Ti4RhCo(110) slab (space group P4/mmm, #123), thickness t = 8.5 Å by PBEsol+DMFT -> Sommerfeld parameter γ 26.790 mJ/(mol K²)